NaCrTe₂ (space group Fd3̄m) by DFT (PBE) -> unit cell volume 1673 Å³, number of atoms in the cell 64
monoclinic KO₃Cl by PET-MAD-S 1.6+D3(BJ) (machine-learned potential) -> unit cell volume (10 atoms) 165.9 Å³, volume per atom 16.59 Å³
K₃Sr₂USe₆ (space group C2/m) by r2SCAN+rVV10 -> unit cell volume (Z = 2) 743.5 Å³, volume per atom 30.98 Å³
MgAlPSe (space group R3m) by DFT-LDA -> unit cell volume (hexagonal axes, Z = 3) 270.3 Å³